PBEsol+DMFT predicts that NbAuAl2 (P4/mmm) (+2% biaxial strain in the (100) plane, other dimensions held) has an electronic specific heat coefficient C_el/T of 3.728 mJ/(mol K²). PBEsol+DMFT gives ZrWFe2 (P4/mmm) an electronic specific heat coefficient C_el/T of 36.372 mJ/(mol K²). PBEsol+DMFT gives Al3 Cu2 Ru1 (P3̄m1, #164) an electronic specific heat coefficient C_el/T of 4.542 mJ/(mol K²). PBEsol+DMFT gives the (11-20) surface of CrMoCN (P-3m1) (4.1 Å film) an electronic specific heat coefficient C_el/T of 13.488 mJ/(mol K²). PBEsol+DMFT gives MgNiP (P4/nmm) an electronic specific heat coefficient C_el/T of 4.419 mJ/(mol K²). PBEsol+DMFT gives CsRh2As2 (I4/mmm) an electronic specific heat coefficient C_el/T of 3.660 mJ/(mol K²). PBEsol+DMFT predicts that Mg1 N1 Rh1 (P4/mmm, #123) has an electronic specific heat coefficient C_el/T of 5.445 mJ/(mol K²). PBEsol+DMFT predicts that the (110) face of orthorhombic Co₂Si (5.8 Å thin film) has an electronic specific heat coefficient C_el/T of 31.08 mJ/(mol K²). PBEsol+DMFT gives ordered AlW₀.₅Mo₀.₅ (Fm3̄m, #225) an electronic specific heat coefficient C_el/T of 6.326 mJ/(mol K²). PBEsol+DMFT predicts that Ge1 Ta1 Ti1 (P4/nmm, #129) has an electronic specific heat coefficient C_el/T of 4.497 mJ/(mol K²). PBEsol+DMFT gives NbMoAl6 (P4/mmm) an electronic specific heat coefficient C_el/T of 12.816 mJ/(mol K²). PBEsol+DMFT predicts that the (001) face of Cu4 Ni4 Pd1 (I4/mmm, #139) (5.3 Å thin film) has an electronic specific heat coefficient C_el/T of 276.66 mJ/(mol K²). PBEsol+DMFT predicts that Cu1 Ni2 Si1 (P4/mmm, #123) has an electronic specific heat coefficient C_el/T of 6.340 mJ/(mol K²). PBEsol+DMFT predicts that Co1 Ir2 Nb1 (P4/mmm, #123) has an electronic specific heat coefficient C_el/T of 5.312 mJ/(mol K²). PBEsol+DMFT predicts that MoGe2 (P6222) has an electronic specific heat coefficient C_el/T of 0.960 mJ/(mol K²). PBEsol+DMFT gives La4Ti2Zn2BiAs3O4 (Fmm2) an electronic specific heat coefficient C_el/T of 25.73 mJ/(mol K²). PBEsol+DMFT predicts that TaMo2N3 (R32) has an electronic specific heat coefficient C_el/T of 8.664 mJ/(mol K²). PBEsol+DMFT predicts that Ni4 Rh3 (I4/mmm, #139) has an electronic specific heat coefficient C_el/T of 60.081 mJ/(mol K²). PBEsol+DMFT gives Co2 Ni2 Ru1 (C2/m, #12) an electronic specific heat coefficient C_el/T of 52.70 mJ/(mol K²). PBEsol+DMFT gives HfTiGe (P-62m) an electronic specific heat coefficient C_el/T of 3.750 mJ/(mol K²). PBEsol+DMFT predicts that Co2 Hf3 Ta2 (C2/m, #12) (P = 8 GPa) has an electronic specific heat coefficient C_el/T of 14.903 mJ/(mol K²). PBEsol+DMFT gives Co3 Fe1 (P4/mmm, #123) (remark: not the ground state) an electronic specific heat coefficient C_el/T of 44.36 mJ/(mol K²). PBEsol+DMFT predicts that Co4 Sc3 V1 (R3̄m, #166) (with the lattice vectors of Sc₃VRu₄) has an electronic specific heat coefficient C_el/T of 56.784 mJ/(mol K²). PBEsol+DMFT predicts that C1 O1 V2 (R3m, #160) has an electronic specific heat coefficient C_el/T of 7.668 mJ/(mol K²). PBEsol+DMFT predicts that L10 VRh has an electronic specific heat coefficient C_el/T of 7.272 mJ/(mol K²). PBEsol+DMFT gives Co2 Ga1 Zn1 (Fm3̄m, #225) an electronic specific heat coefficient C_el/T of 6.448 mJ/(mol K²). PBEsol+DMFT gives Co3 Mn5 Nb3 Zn1 (P3m1, #156) an electronic specific heat coefficient C_el/T of 44.24 mJ/(mol K²). PBEsol+DMFT predicts that VSn4Se10 (C2/m) has an electronic specific heat coefficient C_el/T of 38.19 mJ/(mol K²). PBEsol+DMFT predicts that Br1 Ni1 O1 (Pmmn, #59) (with the lattice vectors of TiOBr) has an electronic specific heat coefficient C_el/T of 19.773 mJ/(mol K²). PBEsol+DMFT predicts that Al1 Ca1 Ni2 (R3̄m, #166) has an electronic specific heat coefficient C_el/T of 6.948 mJ/(mol K²). PBEsol+DMFT gives the (111) face of C1 Hf2 Ru6 (Fm3̄m, #225) (4.6 Å thin film) an electronic specific heat coefficient C_el/T of 41.922 mJ/(mol K²). PBEsol+DMFT predicts that the (100) face of Hf4 N4 V1 (I4/m, #87) (10.3 Å thin film) has an electronic specific heat coefficient C_el/T of 22.554 mJ/(mol K²).